DFT results

[r2SCAN with HSE06 band edges] LiBeN in P2_1/c, Si_N: unpaired electron number in the q = +3 state = 0.00, unpaired electron number in the q = +1 state = 0.00, unpaired electron number in the q = 0 state = 1, unpaired electron number in the q = -1 state = 0.00
[r2SCAN with HSE06 band edges] Ba2LaSbO6 in R-3, K_Ba: unpaired electron number in the q = +1 state = 0.00, unpaired electron number in the q = 0 state = 1, unpaired electron number in the q = -1 state = 0.00
[r2SCAN with HSE06 band edges] Mg6SeS5 in C2/m, S vacancy, site 4g at 0 0.33 0 (remark: further charges may be stable): unpaired electron number in the q = +2 state = 0.00, unpaired electron number in the q = +1 state = 1, unpaired electron number in the q = 0 state = 0.00
[r2SCAN with HSE06 band edges] BaBiSbO6 in P-31c, Sb_Bi: unpaired electron number in the q = +1 state = 1, unpaired electron number in the q = 0 state = 0.00
[r2SCAN with HSE06 band edges] TiGeO4 in Cmmm, Ge_i (remark: further charges may be stable): unpaired electron number in the q = +4 state = 0.00, unpaired electron number in the q = +3 state = 1
[r2SCAN with HSE06 band edges] 3C-SiC in F-43m, interstitial Pd (remark: further charges may be stable): unpaired electron number in the q = +2 state = 0.00, unpaired electron number in the q = +1 state = 1, unpaired electron number in the q = 0 state = 0.00
[r2SCAN with HSE06 band edges] Na2Te2O5 in C2/c, Cl_O, Wyckoff position 8f (0.15, 0.5, 0.25): unpaired electron number in the q = +1 state = 0.00, unpaired electron number in the q = 0 state = 1, unpaired electron number in the q = -1 state = 0.00
[r2SCAN+rVV10 with HSE06 band edges] VO(PO4) in P4/n, Co on V's site: unpaired electron number in the q = 0 state = 2, unpaired electron number in the q = -1 state = 5, unpaired electron number in the q = -2 state = 4
[r2SCAN+rVV10 with HSE06 band edges] ordered Cd0.5Zn0.5Se in I-42d, Vac_Cd (remark: further charges may be stable): unpaired electron number in the q = +2 state = 0.00, unpaired electron number in the q = -1 state = 1, unpaired electron number in the q = -2 state = 0.00
[r2SCAN with HSE06 band edges] Sr3ZnPtO6 in R-3c, Zn_Pt (remark: further charges may be stable): unpaired electron number in the q = -1 state = 1, unpaired electron number in the q = -2 state = 0.00
[r2SCAN with HSE06 band edges] Ag2W2O7 in P-1, Nb on W's site, site 2i at 0.23 0.79 0.05 (remark: further charges may be stable): unpaired electron number in the q = 0 state = 1, unpaired electron number in the q = -1 state = 0.00
[r2SCAN with HSE06 band edges] ordered Ge0.5Si0.5O2 in P3_121, Cl_O, 6c position, (x, y, z) = (0.13, 0.72, 0.79): unpaired electron number in the q = +1 state = 0.00, unpaired electron number in the q = 0 state = 1, unpaired electron number in the q = -1 state = 0.00
[r2SCAN with HSE06 band edges] MgCd7O8 in P3m1, Li on Mg's site: unpaired electron number in the q = +1 state = 0.00, unpaired electron number in the q = 0 state = 1, unpaired electron number in the q = -1 state = 0.00
[r2SCAN with HSE06 band edges] Pb2ZrTiO6 in R3m, W_i (remark: further charges may be stable): unpaired electron number in the q = +6 state = 0.00, unpaired electron number in the q = +3 state = 1, unpaired electron number in the q = +2 state = 4, unpaired electron number in the q = 0 state = 2, unpaired electron number in the q = -1 state = 1, unpaired electron number in the q = -2 state = 0.00
[r2SCAN with HSE06 band edges] monoclinic HfO2 in P21/c, Y on Hf's site: unpaired electron number in the q = +1 state = 0.00, unpaired electron number in the q = 0 state = 1, unpaired electron number in the q = -1 state = 0.00
[r2SCAN with HSE06 band edges] BiMg2O2(PO4) in Pnma, O_i (remark: further charges may be stable): unpaired electron number in the q = +1 state = 1, unpaired electron number in the q = 0 state = 0.00, unpaired electron number in the q = -2 state = 0.00
[r2SCAN with HSE06 band edges] Ca2ZnO3 in Cmc21, interstitial O: unpaired electron number in the q = +1 state = 1, unpaired electron number in the q = 0 state = 0.00, unpaired electron number in the q = -1 state = 1, unpaired electron number in the q = -2 state = 0.00
[r2SCAN+rVV10 with HSE06 band edges] GeO in Pca2_1, Al_Ge: unpaired electron number in the q = +1 state = 0.00, unpaired electron number in the q = 0 state = 1, unpaired electron number in the q = -1 state = 0.00
[r2SCAN+rVV10 with HSE06 band edges] orthorhombic SiSe2 in Ibam, F_Se: unpaired electron number in the q = +1 state = 0.00, unpaired electron number in the q = 0 state = 1, unpaired electron number in the q = -1 state = 0.00
[r2SCAN with HSE06 band edges] BaMg3(CO3)4 in R32, Ba on Mg's site (remark: further charges may be stable): unpaired electron number in the q = +1 state = 1, unpaired electron number in the q = 0 state = 0.00
[r2SCAN+rVV10 with HSE06 band edges] BaMgTe2 in Pnma, Mg_i (remark: further charges may be stable): unpaired electron number in the q = +2 state = 0.00, unpaired electron number in the q = +1 state = 1
[r2SCAN with HSE06 band edges] BaSr4Au2O8 in I4/mmm, Ba_Au (remark: further charges may be stable): unpaired electron number in the q = 0 state = 1, unpaired electron number in the q = -1 state = 0.00
[r2SCAN with HSE06 band edges] La3AgSiSe7 in P6_3, Se_Si: unpaired electron number in the q = +2 state = 0.00, unpaired electron number in the q = +1 state = 1, unpaired electron number in the q = 0 state = 0.00, unpaired electron number in the q = -1 state = 1, unpaired electron number in the q = -2 state = 0.00
[r2SCAN with HSE06 band edges] Bi2(SeO3)2(SeO4) in C2/c, Cl_O, Wyckoff position 8f (0.21, 0.4, 0.02): unpaired electron number in the q = +1 state = 0.00, unpaired electron number in the q = 0 state = 1, unpaired electron number in the q = -1 state = 0.00
[r2SCAN+rVV10 with HSE06 band edges] BaBi2O4 in C2/m, Pb_Bi, atomic position 4i: 0.1, 0, 0.81: unpaired electron number in the q = +1 state = 0.00, unpaired electron number in the q = 0 state = 1, unpaired electron number in the q = -1 state = 0.00
[r2SCAN with HSE06 band edges] Cs4Mg3H10 in Cmce, Al_Mg, site at 0 0 0, multiplicity 4, Wyckoff letter a (remark: further charges may be stable): unpaired electron number in the q = +1 state = 0.00, unpaired electron number in the q = 0 state = 1
[r2SCAN with HSE06 band edges] wurtzite-derived ZnSiN2, Si_Zn: unpaired electron number in the q = +2 state = 0.00, unpaired electron number in the q = +1 state = 1, unpaired electron number in the q = 0 state = 0.00
[r2SCAN+rVV10 with HSE06 band edges] leiteite ZnAs2O4, Cl_O, 4e (0.01, 0.23, 0.81): unpaired electron number in the q = +1 state = 0.00, unpaired electron number in the q = 0 state = 1, unpaired electron number in the q = -1 state = 0.00
[r2SCAN with HSE06 band edges] LaV2O6(IO3) in Pbcm, vanadium interstitial (remark: further charges may be stable): unpaired electron number in the q = +5 state = 0.00, unpaired electron number in the q = +4 state = 1, unpaired electron number in the q = +2 state = 1, unpaired electron number in the q = +1 state = 2
[r2SCAN with HSE06 band edges] Ca2TiO4 in Pnma, O vacancy, site 4c at 0.05 0.25 0.72 (remark: further charges may be stable): unpaired electron number in the q = +2 state = 0.00, unpaired electron number in the q = +1 state = 1, unpaired electron number in the q = 0 state = 0.00
[r2SCAN with HSE06 band edges] SrGa2Si2O8 in C2/c, Al on Si's site, site 8f at 0.14 0.42 0.9: unpaired electron number in the q = +1 state = 0.00, unpaired electron number in the q = 0 state = 1, unpaired electron number in the q = -1 state = 0.00
[r2SCAN with HSE06 band edges] M-type LuTaO4, Ta-site vanadium (remark: further charges may be stable): unpaired electron number in the q = 0 state = 0.00, unpaired electron number in the q = -1 state = 1, unpaired electron number in the q = -2 state = 2